Calculated properties

compound; space group; theory; remark; magnetic moment [μB per formula unit]
CsNa2Th4Mg6P6N4F; I4/mmm; r2SCAN; -; 0.00
CaSnSe2; I41/amd; r²SCAN+rVV10; -; 0.00
Sr4NiAu; P21/m; r2SCAN; -; 0.00
TiCrAg; P4/nmm; r2SCAN; -; 0.00
PrFeGe2; Cmcm; PBEsol; another spin order may be lower; 1.88
Eu2ZnGe2OS6; P-421m; r²SCANh; -; 14.00
Lu2Hf5Zr2C; P-3m1; r2SCAN; -; 0.00
Pb4SnTeS4; R3m; r²SCAN+rVV10; -; 0.00
Rb2HfTe3; P21/c; r²SCANh; -; 0.00
LiAlBr4; I-4; r2SCAN; -; 0.00
Li3Pb; Fm-3m; r2SCAN; -; 0.00
CaZnSi2As4; I-4; r2SCAN; -; 0.00